Calculated properties

crystal, symmetry, system, functional, result
Bi₃Sr₅, #193, (10-12) surface, r²SCAN+rVV10, work function Φ 3.1 eV
GaAlY₄N₆, #12, -, r²SCAN+D3(BJ), electron band mass 0.34 m_0